DFT results

Crystal & Space group & Functional & Remark & Result \\
\hline
Ti$_{5}$Ir & C2/m, No. 12 & GGA-PBEsol & - & unit cell volume (Z = 2) 188.4 Å³ \\
LiMnP4O12 & P1 & r2SCAN+U & - & unit cell volume 235.4 Å³; number of formula units Z 1; volume per atom 13.08 Å³ \\
SrCuGa$_{2}$Sn & Imm2, No. 44 & SevenNet-l3i5 (machine-learned potential) & - & unit cell volume (Z = 2) 220.6 Å³ \\
Ba$_{2}$VS$_{4}$ & P2$_{1}$/m, No. 11 & r2SCAN+rVV10 & - & cell volume (Z = 2) 377.9 Å³ \\
Ba$_{2}$PdTiO$_{5}$ & Pmm2, No. 25 & r²SCAN & - & unit cell volume (9 atoms) 128.8 Å³; volume per atom 14.31 Å³ \\
TaNiSi & Pnma & GGA-PBEsol & - & cell volume V 157.7 Å³; number of atoms in the cell 12 \\
Ti3TaSn2 & P-3m1 & GGA-PBEsol & - & unit cell volume 106.1 Å³; number of atoms in the cell 6 \\
In$_{5}$GaAs$_{6}$ & Pm, No. 6 & GGA-PBE & - & unit cell volume (Z = 1) 341.9 Å³ \\
MnCoNi$_{6}$ & Pmm2, No. 25 & GGA-PBE & - & volume of the conventional unit cell 89.20 Å³; number of atoms in the cell 8 \\
CuGa$_{3}$P$_{2}$Se$_{2}$ & P-4m2, No. 115 & r²SCAN & - & unit-cell volume (8 atoms) 168.1 Å³ \\
Sr$_{2}$YMg$_{9}$ & R-3m, No. 166 & r²SCAN & - & unit cell volume (hexagonal axes, 36 atoms) 1007 Å³ \\
MgCd2Hg2Se5 & C2 & r²SCAN & - & unit-cell volume 1145 Å³; number of formula units Z 4; volume per atom 28.63 Å³ \\
Ge$_{2}$BiSb$_{3}$Te$_{8}$ & C222, No. 21 & GGA-PBE & - & volume of the conventional unit cell (Z = 2) 917.9 Å³ \\
Sc$_{3}$CoC$_{4}$ & Immm, No. 71 & GGA-PBEsol & - & unit-cell volume (16 atoms) 173.1 Å³; volume per atom 10.82 Å³ \\
KLa$_{2}$NbO$_{6}$ & R3, No. 146 & GGA-PBEsol & - & cell volume V (hexagonal axes, Z = 3) 477.5 Å³ \\
1T-PtSe$_{2}$ & P-3m1, No. 164 & LDA & - & unit cell volume 59.27 Å³; number of atoms in the cell 3 \\
Ba2SnO3 & P21/c & r²SCAN & - & volume of the unit cell 497.3 Å³; number of atoms in the cell 24 \\
Sr$_{2}$Ru$_{2}$CP$_{2}$ & C2/m, No. 12 & r²SCAN & - & unit cell volume 265.7 Å³; number of atoms in the cell 14 \\
FeCr$_{2}$O$_{4}$ & Fd-3m, No. 227 & HSE06+D3 & D3 may have made this false & conventional cell volume 574.6 Å³; number of formula units Z 8; volume per atom 10.26 Å³ \\
BaPb$_{2}$Ta$_{2}$O$_{8}$ & R3m, No. 160 & HSE & - & volume of the unit cell (hexagonal axes) 675.7 Å³; number of atoms in the cell 39 \\
Ta3TiSi8 & C222 & SCAN+rVV10 & - & unit cell volume (Z = 2) 340.0 Å³ \\
RbBiF$_{6}$ & P312, No. 149 & HSE & - & volume of the conventional unit cell (8 atoms) 189.4 Å³ \\
Sn$_{7}$S$_{5}$SeTe & R3m, No. 160 & r²SCAN & - & conventional cell volume (hexagonal axes) 1088 Å³; number of formula units Z 3 \\
K$_{2}$SnMo$_{2}$O$_{8}$ & P1, No. 1 & HSE & - & cell volume V (13 atoms) 227.4 Å³ \\
Cs$_{3}$RbF$_{8}$ & Immm, No. 71 & HISS+SOC & - & volume of the conventional unit cell 493.6 Å³; number of formula units Z 2; volume per atom 20.57 Å³ \\
SnPSe3 & P21/c & LDA & - & unit cell volume (20 atoms) 474.3 Å³ \\
In6P3AsSb2 & P3m1 & LDA & - & cell volume (12 atoms) 338.2 Å³ \\
CuZnSn2O6 & R3 & GGA-PBEsol & - & cell volume (hexagonal axes) 339.9 Å³; number of formula units Z 3 \\
Ti2VAl & Fm-3m & r²SCAN & - & volume of the conventional unit cell (16 atoms) 255.8 Å³ \\
Cu$_{12}$Sb$_{4}$S$_{13}$ & I-43m, No. 217 & rVV10 & - & conventional cell volume 1141 Å³; number of atoms in the cell 58 \\
TiCoRhSi & F-43m & r2SCAN+rVV10 & - & unit cell volume (Z = 4) 204.5 Å³; volume per atom 12.78 Å³ \\
LuIrSi3 & I4mm & r²SCAN & - & unit cell volume 166.1 Å³; number of atoms in the cell 10 \\